Calculated properties

PbCdSSe (P-6m2) was studied in PBE+D3(BJ), where its unit cell volume (8 atoms) equals 258.8 Å³ and its volume per atom equals 32.35 Å³.
Within PBEsol, CuPt-ordered GaAlAs₂ is found to have a unit cell volume (hexagonal axes) of 276.0 Å³, a number of formula units Z of 3 and a volume per atom of 23.00 Å³.